{"compound": "monoclinic CuNa4TeO6", "space_group": "C2/c", "method": "r²SCAN", "cell volume per atom [Å³/atom]": 12}
{"compound": "LiMoOsAl", "space_group": "F-43m", "method": "optB86b-vdW", "density of electronic states g(E) within roughly 0.4 eV on either side of the Fermi level [states/eV per atom]": 0.228}
{"compound": "C10H8ClP3", "space_group": "P-1", "method": "mBEEF", "conduction-band effective mass [m0]": 2.77}
{"compound": "hexagonal GaZn2Rh", "space_group": "P63/mmc", "method": "r²SCAN", "bare Drude plasma energy [eV]": 6.10, "smallest principal value of unscreened ħω_p [eV]": 4.94, "lowest plasmon energy [eV]": 14.36, "plasmonic FOM (−Re ε/Im ε) at 633 nm": 0.32, "solar absorptance of an opaque sample [%]": 37, "luminous transmittance of a 10 nm thick film [%]": 39}
{"compound": "orthorhombic Sn6PdSr", "space_group": "Amm2", "method": "r²SCAN", "ε2 at 0.5 eV excluding the intraband (Drude) term": 118, "ε2 at 0.75 eV excluding the intraband (Drude) term": 77, "ε2 at 1 eV excluding the intraband (Drude) term": 57, "ε2 at 1.25 eV excluding the intraband (Drude) term": 43, "ε2 at 1.5 eV excluding the intraband (Drude) term": 34, "ε2 at 2 eV excluding the intraband (Drude) term": 26}
{"compound": "monoclinic Ge2STe3", "space_group": "Cm", "system": "-0.8% equibiaxial strain in (001)", "method": "rVV10", "cell volume per atom [Å³/atom]": 32}
{"compound": "monoclinic Al2MgTeO6", "space_group": "C2/c", "system": "absolute temperature 600 K", "method": "r²SCAN", "lattice thermal conductivity [W m⁻¹ K⁻¹]": 4.8, "kL (no isotope scattering) [W m⁻¹ K⁻¹]": 4.8, "phonon thermal conductivity for a grain size of 100 nm [W m⁻¹ K⁻¹]": 3.6, "lattice thermal diffusivity [mm²/s]": 1.5, "heat capacity at constant volume (Cv) [MJ/(m³ K)]": 3.24, "heat-capacity-weighted mean anharmonic linewidth relative to frequency (%)": 3.1}
{"compound": "trigonal Mn3LiSe2S4", "space_group": "P-3m1", "method": "r²SCAN+rVV10", "ε2 at 0.5 eV excluding the intraband (Drude) term": 30, "ε2 at 0.75 eV excluding the intraband (Drude) term": 17, "ε2 at 1 eV excluding the intraband (Drude) term": 13, "ε2 at 1.25 eV excluding the intraband (Drude) term": 8.3, "ε2 at 1.5 eV excluding the intraband (Drude) term": 11, "ε2 at 2 eV excluding the intraband (Drude) term": 12}
{"compound": "MnCr3(PO4)6", "space_group": "P1", "method": "r²SCAN+U", "elastic constant C45 [GPa]": 3.3, "elastic constant C46 [GPa]": -3.5, "elastic constant C56 [GPa]": -3.0}
{"compound": "tetragonal copper nitroprusside (CuFeN6OC5)", "method": "r²SCAN", "main component Vzz of the EFG tensor at O [×10²¹ V/m²]": 5.47, "ηQ(O)": 0.00, "modulus of the oxygen nuclear quadrupole coupling e²Qq/h [MHz]": 3.38, "max. NQR freq. (O) [MHz]": 1.02}
{"compound": "hexagonal GaZnEr", "space_group": "P63/mmc", "method": "r²SCAN", "ρλ along the worst axis [×10⁻¹⁶ Ω m²]": 34.4}
{"compound": "tetragonal CuNi2Fe", "space_group": "I4/mmm", "method": "r²SCAN", "spectral width of the hyperbolic regime [eV]": 0.00, "⟨ε2^inter⟩ (800–2500 nm)": 29}
{"compound": "monoclinic Sc6P2Te3S", "space_group": "C2/m", "method": "r²SCAN", "Drude plasma frequency [eV]": 3.09, "Fermi-surface rms average of vF [×10⁵ m/s]": 4.11, "interconnect figure of merit ρλ [×10⁻¹⁶ Ω m²]": 22.4, "minimum plasma energy ħω_p [eV]": 1.91, "largest principal plasma frequency [eV]": 3.55, "ρ0λ along the best axis [×10⁻¹⁶ Ω m²]": 17.1}
{"compound": "tetragonal MoGa2O6", "space_group": "P42/mnm", "system": "holes", "method": "HSE06 + SOC", "thermopower S with 1e+18 carriers/cm³ at 300 K [uV/K]": 562, "thermopower S with 1e+19 carriers/cm³ at 300 K [uV/K]": 364, "thermopower S with 1e+20 carriers/cm³ at 300 K [uV/K]": 178, "thermopower S with 1e+21 carriers/cm³ at 300 K [uV/K]": 47}
{"compound": "monoclinic GaCoLuO4", "space_group": "Cm", "system": "at 12 GPa", "method": "vdW-DF-cx", "maximum local spin moment [μB]": 2.335}
{"compound": "rhombohedral FeMgPb2O6", "space_group": "R3", "method": "HSE", "largest magnitude of the magnetisation integrated over one Fe-centred atomic sphere [μB]": 3.98, "largest magnitude of the magnetisation integrated over one Pb-centred atomic sphere [μB]": 0.13, "largest magnitude of the magnetisation integrated over one O-centred atomic sphere [μB]": 0.12}
{"compound": "orthorhombic GaMo5Ta6", "space_group": "Immm", "method": "r²SCAN", "absorption cross section per unit volume of a small sphere in water from 400 to 700 nm [μm²/μm³]": 10, "absorption cross section per unit volume of a small sphere in water from 700 to 1350 nm [μm²/μm³]": 3.8}
{"compound": "In4Al2As3Sb3", "space_group": "P3m1", "system": "on the lattice of In4Ga2As3Sb3", "method": "GGA-PBEsol", "lowest optical-branch frequency at the BZ center (negative for an imaginary mode) [cm-1]": 24.50}
{"compound": "tetragonal Pd2Ca2Sr", "space_group": "P4/mbm", "method": "r²SCAN", "main component Vzz of the EFG tensor at Sr [×10²¹ V/m²]": 5.83, "ηQ(Sr)": 0.00, "modulus of the strontium nuclear quadrupole coupling e²Qq/h [MHz]": 43.0, "max. NQR freq. (Sr) [MHz]": 7.16, "main component Vzz of the EFG tensor at Ca [×10²¹ V/m²]": 2.73, "ηQ(Ca)": 0.02}
{"compound": "rhombohedral ZnK4P2", "space_group": "R-3m", "method": "derived from HSE06, and from the study of doping limits (r²SCAN, against HSE06's band edges)", "Fermi energy range ΔEF between the two doping limits [eV]": 1.68}
{"compound": "tetragonal Fe2VSc", "space_group": "P4/mmm", "method": "r²SCAN", "compression modulus [GPa]": 96}
{"compound": "InGaSb2(100) [P-4m2] [zincblende (110)]/SnO(001) [P4/nmm] junction", "method": "r²SCAN+rVV10 with HSE06 band edges", "VBM of InGaSb2 relative to SnO [eV]": 0.02, "CBM of InGaSb2 relative to SnO [eV]": -0.11}
{"compound": "monoclinic Np2Li3NaSe6", "space_group": "C2/m", "method": "r²SCAN shifted to the HSE06 gap", "refractive index extrapolated to infinite wavelength": 2.57, "high-frequency dielectric constant": 6.60, "real part of the complex refractive index at 589 nm": 2.99, "Δn(λ → ∞)": 0.258, "birefringence (λ = 589 nm)": 0.562, "direct absorption onset at α = 1 μm⁻¹ [eV]": 1.63}
{"compound": "orthorhombic AlMo", "space_group": "Pmma", "method": "vdW-DF3-opt1", "density of electronic states g(E) within roughly 0.2 eV on either side of the Fermi level [states/eV per atom]": 0.581, "avg. Fermi velocity vF [10⁵ m/s]": 5.329}
{"compound": "tetragonal Cu3Au", "space_group": "I4/mmm", "method": "GGA-PBEsol", "computed energy gap [eV]": 0.0, "expt.": "Cu3Au (phase not stated): band gap = 0 eV (metallic, no gap)"}
{"compound": "tetragonal MgRb2GeTe4", "space_group": "I-42m", "method": "r²SCAN+rVV10", "conduction-band effective mass [m0]": 0.42}
{"compound": "Sr2Ca2Au3", "space_group": "R-3m", "method": "r²SCAN", "Drude plasma frequency [eV]": 3.27, "Fermi-surface rms average of vF [×10⁵ m/s]": 3.86, "interconnect figure of merit ρλ [×10⁻¹⁶ Ω m²]": 20.3, "minimum plasma energy ħω_p [eV]": 3.24, "largest principal plasma frequency [eV]": 3.34, "ρ0λ along the best axis [×10⁻¹⁶ Ω m²]": 19.0}
{"compound": "triclinic MnH6C2P2O6", "space_group": "P-1", "method": "Boltzmann equation in r²SCAN", "remark": "without scattering by spins", "ratio of largest to smallest principal lattice thermal conductivity at 300 K from the phonon Boltzmann equation at the r²SCAN level": 1.70, "300 K lattice thermal conductivity (LTC) in the lowest-κ direction from r2SCAN Boltzmann transport calculations [W m⁻¹ K⁻¹]": 1.56, "average κL (r2SCAN, 300 K) [W m⁻¹ K⁻¹]": 2.06}
{"compound": "monoclinic C5H5NO3SZn", "space_group": "P21/c", "method": "r²SCAN+rVV10", "electron effective mass along a [m0]": 1.3, "effective electron mass in the b direction [m0]": 9.7, "electron effective mass perpendicular to the ab plane [m0]": 23}
{"compound": "orthorhombic SnAg2SeS2", "space_group": "Cmc21", "system": "sulfur on the selenium site, defect formation energy minimized over growth conditions", "method": "r²SCAN+rVV10 with HSE06 band edges", "formation energy in the 0 charge state with the Fermi level at the valence band maximum [eV]": 0.06, "formation energy in the -1 charge state with the Fermi level at the valence band maximum [eV]": 1.74, "formation energy in the -2 charge state with the Fermi level at the valence band maximum [eV]": 3.01}
{"compound": "hexagonal Ni3Sc", "space_group": "P63/mmc", "method": "r²SCAN", "magnetic moment at the Sc site [μB]": -0.07, "magnetic moment at the Ni site [μB]": 0.27}
{"compound": "C2HN3", "space_group": "Cmc21", "system": "at 300 K", "method": "r²SCAN", "frequency at which the normalised accumulated lattice thermal conductivity for 100 nm crystallites reaches 50% [cm-1]": 292}